Simulation summary

[LDA] Mg₂TeS (Cm): volume of the conventional unit cell = 431.2 Å³, number of formula units Z = 4
[r2SCAN+D4] SbF₃ (R3̄): volume of the conventional unit cell (hexagonal axes) = 406.3 Å³, number of atoms in the cell = 24
[MACE-MPA-0 (machine-learned potential)] AlGaO₃ (R32): volume of the conventional unit cell (hexagonal axes) = 280.0 Å³, number of atoms in the cell = 30
[MACE-MPA-0 (machine-learned potential)] Sn₃Hf₄Ge (P4̄3m): volume of the conventional unit cell (8 atoms) = 261.2 Å³